First-principles data

Formula & Space group & System & Method & Remark & Result \\
\hline
trirutile cobalt(II) antimonate & - & T = 600 K & r2SCAN+U & - & κ$_L$ 12 W/(m·K); lattice contribution to thermal conductivity in the isotopically pure limit 12 W/(m·K); κ$_{lat}$ (grain size 100 nm) 8.2 W/(m·K); phonon thermal diffusivity D$_{ph}$ 3.6 mm²/s; isochoric heat capacity Cv 3.35 MJ/(m³ K); anharmonic phonon linewidth as a percentage of phonon frequency (weighted by heat capacity) 2.0 \\
hexagonal Mo$_3$InSe$_3$ & P6$_3$/m & - & r²SCAN & - & wavenumber shift per unit pressure of the highest-lying mode 1.9 cm-1/GPa; mode Grüneisen parameter of the highest-frequency phonon 0.20; lowest Grüneisen parameter among modes from 50 cm-1 upward 0.02; bulk modulus 30 GPa \\
hexagonal AuSrSi & P6$_3$/mmc & - & PET-OMat-S (machine-learned potential) & - & mean atomic volume 25 A^3/atom \\
rhombohedral SnFr$_6$Br$_8$ & R$\bar{3}$ & - & r2SCAN+rVV10 & - & ⟨q$_{Bader}$⟩(Fr) 0.84 e; ⟨q$_{Bader}$⟩(Sn) 1.18 e; ⟨q$_{Bader}$⟩(Br) -0.78 e \\
monoclinic zinc iodate & P2$_1$ & valence-band holes & r2SCAN + SOC & - & highest power factor normalised by the relaxation time at 300 K 11 ×10¹⁰ W/(m K² s); highest power factor normalised by the relaxation time at 600 K 15 ×10¹⁰ W/(m K² s); highest power factor normalised by the relaxation time at 900 K 16 ×10¹⁰ W/(m K² s) \\
orthorhombic Fe$_5$WP$_3$ & Amm2 & - & r²SCAN & - & largest site-resolved magnetic moment 2.90 μ_B; saturation magnetisation μ_0M_s 1.31 T; magnitude of the spin polarization at the Fermi level 46 %; energy of the lowest non-ferromagnetic order relative to the ferromagnetic state 24.6 meV per magnetic atom \\
hexagonal Ni$_6$Si$_2$B & P$\bar{6}$2m & - & r²SCAN & - & reflectance (λ = 450 nm) 48 %; reflectance (λ = 550 nm) 52 %; reflectance (λ = 633 nm) 51 %; reflectance (λ = 650 nm) 51 % \\
Ir2Co4AlGa5 & I4/mmm & - & LDA & doubtful: it includes the strain energy of another functional's geometry & ΔE$_{mix}$ vs. P4/mmm IrCo$_2$Al$_3$ and P4/mmm IrCo$_2$Ga$_3$ 11.56 meV atom⁻¹ \\
cubic Ni$_{20}$Mg$_3$P$_6$ & Fm$\bar{3}$m & - & r²SCAN & - & α$_V$/3 at 300 K 11.3 ppm/K; average linear CTE (300–1000 K) 12.4 ppm/K; coefficient of thermal expansion at 300 K in the full quasiharmonic approximation 12.0 ppm/K; electronic part of the thermal expansion 0.2 ppm/K; Grüneisen parameter γ at 300 K 1.92; (∂P/∂T)_V at 300 K 6.2 MPa/K \\
cubic Ni$_2$Y$_2$O$_7$ & Fd$\bar{3}$m & - & r²SCAN & - & mass per unit volume 5.73 g/cc; energy above the lowest-energy combination of other phases 16 meV atom⁻¹; energy of cohesion 5.68 eV atom⁻¹ \\
tetragonal Sn$_2$Au$_2$Ba & I4/mmm & shear strain of +3% between the [110] and [001] directions & HSE & - & theoretical band-gap energy 0.0 eV \\
PtSnS & Pca21 & temperature: 300 & Boltzmann equation in PET-MAD, on a structure that the potential relaxed and DFT didn't & - & mean phonon thermal conductivity κ$_{ph}$ at 300 K from the Peierls-Boltzmann equation with a learned interatomic potential 16.05 W/(m·K); lattice thermal conductivity along the most conductive direction at 300 K from the Boltzmann transport equation with a machine-learned potential 17.16 W/(m·K); lowest directional lattice thermal conductivity at 300 K from the Boltzmann transport equation with a machine-learning interatomic potential 13.86 W/(m·K); κ$_L$,max/κ$_L$,min at 300 K (MLIP, BTE) 1.24; average isotopically pure lattice thermal conductivity at 300 K (BTE, machine-learning potential) 16.73 W/(m·K); average phonon linewidth-to-frequency ratio at 300 K from the Boltzmann transport equation with a machine-learned interatomic potential 0.30 % \\
monoclinic Na$_2$CrCO$_7$P & P2$_1$/m & - & r2SCAN+U & - & nearest-neighbour bond length d(C–O) 1.24 Å; nearest-neighbour bond length d(P–O) 1.53 Å; nearest-neighbour bond length d(Cr–O) 1.99 Å; nearest-neighbour bond length d(Na–O) 2.24 Å \\
rhombohedral PbTl$_3$Cs$_3$I$_8$ & R$\bar{3}$m & - & r2SCAN+rVV10 & - & mean atomic volume 51 A^3/atom \\
CaPdBr5 & C2/c & - & r2SCAN+SOC & - & E$_f$ -1.3 eV atom⁻¹ \\
monoclinic NbFeTe$_3$ & P2$_1$/m & - & r2SCAN+rVV10 & - & elastic stiffness constant C$_{46}$ -4.7 GPa \\